GaNi on top of a-HfO₂ by r²SCAN (remark: a learned potential made the glass; this method failed a lab check: effective work function on HfO₂) -> effective work function (EWF) 4.084 eV
Zr3In on amorphous Al2O3 by r²SCAN (remark: a learned potential made the glass; this method failed a lab check: effective work function on HfO₂) -> effective work function (EWF) 3.705 eV
crystalline Ta₃ZrN₄ on top of a-Al₂O₃, with 7 interfacial O atoms per nm² by r²SCAN (remark: a learned potential made the glass; this method failed its lab check) -> effective work function (EWF) 5.101 eV
crystalline MoTaC2 on amorphous HfO2 by r²SCAN (remark: a learned potential made the glass; this method failed its lab check) -> effective work function (EWF) 4.101 eV
Ni₃Ga on top of a-ZrO₂ by r²SCAN (remark: a learned potential made the glass; this method failed a lab check: effective work function on HfO₂) -> effective work function (EWF) 4.278 eV
Co3Bi on amorphous ZrO2 by r²SCAN (remark: a learned potential made the glass; this method failed a lab check: effective work function on HfO₂) -> effective work function (EWF) 4.362 eV
crystalline Ni₃Re on top of a-ZrO₂, with 7 interfacial O atoms per nm² by r²SCAN (remark: a learned potential made the glass; this method failed its lab check) -> effective work function (EWF) 5.148 eV
largely disordered CdLu on top of a-ZrO₂, with 2 interfacial O atoms per nm² by r²SCAN (remark: a learned potential made the glass; this method failed its lab check) -> effective work function (EWF) 3.401 eV
Fe3Mg on amorphous HfSiO4 by r²SCAN (remark: a learned potential made the glass; this method failed a lab check: effective work function on HfO₂) -> effective work function (EWF) 3.866 eV
Ti3Nb on amorphous Al2O3 by r²SCAN (remark: a learned potential made the glass; this method failed a lab check: effective work function on HfO₂) -> effective work function (EWF) 3.75 eV
crystalline Ti₃ScN₄ on top of a-HfSiO₄ by r²SCAN (remark: a learned potential made the glass; this method failed its lab check) -> effective work function (EWF) 3.911 eV
TaW on amorphous ZrO2 by r²SCAN (remark: a learned potential made the glass; this method failed a lab check: effective work function on HfO₂) -> effective work function (EWF) 3.96 eV
Au3Pd on amorphous HfO2 by r²SCAN (remark: a learned potential made the glass; this method failed a lab check: effective work function on HfO₂) -> effective work function (EWF) 5.009 eV
Pt₃Mn on top of a-ZrO₂ by r²SCAN (remark: a learned potential made the glass; this method failed a lab check: effective work function on HfO₂) -> effective work function (EWF) 4.952 eV
Ti₃Pt on top of a-HfO₂ by r²SCAN (remark: a learned potential made the glass; this method failed a lab check: effective work function on HfO₂) -> effective work function (EWF) 3.64 eV
crystalline Pt₃Ag on top of a-ZrO₂, with 2 interfacial O atoms per nm² by r²SCAN (remark: a learned potential made the glass; this method failed its lab check) -> effective work function (EWF) 5.557 eV
crystalline Hf₃MoC₄ on top of a-ZrO₂, with 7 interfacial O atoms per nm² by r²SCAN (remark: a learned potential made the glass; this method failed its lab check) -> effective work function (EWF) 3.744 eV
Pt on top of a-SiO₂ by r²SCAN (remark: a learned potential made the glass) -> effective work function (EWF) 5.11 eV, work function Φ of the detached electrode 5.38 eV, work of separation W_sep without relaxation 0.415 J/m²
crystalline Ru₃Pt on top of a-Al₂O₃, with 7 interfacial O atoms per nm² by r²SCAN (remark: a learned potential made the glass; this method failed its lab check) -> effective work function (EWF) 6.467 eV
crystalline Nb₃TiN₄ on top of a-HfO₂ by r²SCAN (remark: a learned potential made the glass; this method failed its lab check) -> effective work function (EWF) 3.583 eV